{"formula": "triclinic CuTeF6", "sg": "P-1, triclinic", "xc": "r²SCAN+U", "energy above hull [meV/atom]": 119, "density [g/cm³]": 4.47, "formation energy with spin-orbit coupling [eV/atom]": -1.979}
{"formula": "trigonal CsTlMgBr6", "sg": "P312, trigonal", "xc": "r²SCAN+rVV10", "energy above hull [meV/atom]": 47, "cohesive energy [eV/atom]": 2.81, "density [g/cm³]": 4.09, "formation energy with spin-orbit coupling [eV/atom]": -1.267}